DFT results

Crystal & Space group & System & Method & Result \\
\hline
CoFeS4 & P21/c & double counting: fixed, kelvin: 600 & PBEsol+DMFT at 600 K with a fixed double counting & magnetic ions' share of the states at the poorer edge of the gap by DMFT, taken as 0 if there is no gap or a wide band sets it 0.0 %; electronic heat capacity coefficient by DMFT 30.6 mJ/(mol K²) \\
Rb2NaAs (rubidium sodium arsenide) & Cmcm & element: Na & PBEsol, harmonic & ratio of the lowest phonon gap's upper edge to its lower (1 if there is no gap) by PBEsol 1.22; zero-point energy by PBEsol 16.0 meV per atom; vibrational entropy at 298 K by PBEsol 204.8 J/(mol K); mean frequency of Na's vibrations by PBEsol 142 cm⁻¹; mean force constant of Na by PBEsol 33 N/m; root-mean-square displacement of Na along one axis at 0 K by PBEsol 0.0824 Å \\
SrPbMo2O8 (strontium lead molybdenum oxide) & I-4 & - & PET-OMAD-S (machine-learned potential) & mean linear thermal expansion coefficient at 300 K 13.96 10⁻⁶/K; mean Grüneisen parameter at 300 K 1.287; heat capacity at constant pressure at 300 K 238.6 J/(mol K); entropy at 298.15 K 301.0 J/(mol K) \\
HgGa2O4 (mercury gallium oxide) & Fd-3m & temperature: 300 & PET-OMAD, anharmonic (SCPH), at 300 K, on a structure that the potential relaxed and DFT didn't & volume at 300 K by SCPH in a learned potential 11.90 Å³ per atom; vibrational entropy at 300 K by SCPH in a learned potential 154.7 J/(mol K) \\
NaLaS2 (sodium lanthanum sulfide) & Fd-3m & - & r2SCAN, quasi-harmonic to first order, at constant pressure, with the electrons' part, if any & heat capacity at constant pressure at 300 K by r2SCAN 96.8 J/(mol K) \\
Hf3ZrNi4Sn4 intermetallic & P-43m & - & PET-OMAD-S (machine-learned potential) & mean linear thermal expansion coefficient at 300 K 8.499 10⁻⁶/K; mean Grüneisen parameter at 300 K 1.503; heat capacity at constant pressure at 300 K 286.3 J/(mol K); entropy at 298.15 K 400.0 J/(mol K) \\
SiGe3O8 & Immm & - & GGA-PBEsol & mean linear thermal expansion coefficient at 300 K 5.375 10⁻⁶/K; mean Grüneisen parameter at 300 K 1.245; heat capacity at constant pressure at 300 K 200.5 J/(mol K); entropy at 298.15 K 152.3 J/(mol K) \\
YAl2Si2 (yttrium aluminum silicide) & P-3m1 & - & GGA-PBEsol & lowest optical phonon at the zone centre (negative if imaginary) 151.0 cm⁻¹; mean linear thermal expansion coefficient at 300 K 9.809 10⁻⁶/K; mean Grüneisen parameter at 300 K 1.304; heat capacity at constant pressure at 300 K 112.30 J/(mol K); entropy at 298.15 K 129.85 J/(mol K) \\